r2SCAN+U run on MgFeGa4O8 (Cm) finished: formation energy relative to the convex hull = 46 meV per atom, mass density = 5.54 g/cm^3
r2SCAN+rVV10 run on Pb3Se2Br2 (C2/m) finished: formation energy relative to the convex hull = 42 meV per atom, atomization energy per atom = 3.32 eV atom⁻¹, mass density = 6.75 g/cm^3, E_form (SOC) = -0.693 eV atom⁻¹ [experimental value: Pb3Se2Br2 (cubic): density 7.707 g/cm³ (X-ray density)]
r2SCAN run on KTi(CO3)(PO4) (P21) finished: formation energy relative to the convex hull = 24 meV per atom, atomization energy per atom = 5.74 eV atom⁻¹, mass density = 2.62 g/cm^3
r2SCAN run on Sr3Sc2Si3O12 (Ia-3d) finished: formation energy relative to the convex hull = 4 meV per atom, atomization energy per atom = 6.49 eV atom⁻¹, mass density = 4.23 g/cm^3
r2SCAN+rVV10 run on SmPoCl (P4/nmm) (remark: 4f levels left out) finished: formation energy relative to the convex hull = 0.0 meV per atom, mass density = 7.98 g/cm^3, E_form (SOC) = -1.941 eV atom⁻¹
r2SCAN run on Cu2NiSn3S8 (R-3m) finished: formation energy relative to the convex hull = 0.0 meV per atom, atomization energy per atom = 3.78 eV atom⁻¹, mass density = 4.83 g/cm^3, E_form (SOC) = -0.499 eV atom⁻¹ [experimental value: Cu2NiSn3S8 (cubic, Fd-3m): density 4.85 g/cm³ (calculated from X-ray cell)]
r2SCAN+rVV10 run on KCeAgTe3 (P21/m) finished: formation energy relative to the convex hull = 52 meV per atom, atomization energy per atom = 3.76 eV atom⁻¹, mass density = 5.52 g/cm^3, E_form (SOC) = -1.101 eV atom⁻¹
r2SCAN+rVV10 run on NaSn(C2O4)F·H2O (P-1) finished: formation energy relative to the convex hull = 109 meV per atom, atomization energy per atom = 4.83 eV atom⁻¹, mass density = 3.05 g/cm^3, E_form (SOC) = -1.504 eV atom⁻¹
r2SCAN run on Ca4PS2Cl (I4/mmm) finished: formation energy relative to the convex hull = 10 meV per atom, atomization energy per atom = 4.56 eV atom⁻¹, mass density = 2.53 g/cm^3
r2SCAN+rVV10 run on Tl4HgBr6 (P4/mnc) finished: formation energy relative to the convex hull = 0.0 meV per atom, atomization energy per atom = 2.60 eV atom⁻¹, mass density = 7.29 g/cm^3, E_form (SOC) = -0.800 eV atom⁻¹
r2SCAN+rVV10 run on ZrSnSe3 (Pnma) finished: formation energy relative to the convex hull = 0.0 meV per atom, atomization energy per atom = 4.65 eV atom⁻¹, mass density = 5.47 g/cm^3, E_form (SOC) = -1.131 eV atom⁻¹
r2SCAN run on Cs2KMgF6 (Fm-3m) finished: formation energy relative to the convex hull = 50 meV per atom, atomization energy per atom = 3.84 eV atom⁻¹, mass density = 3.94 g/cm^3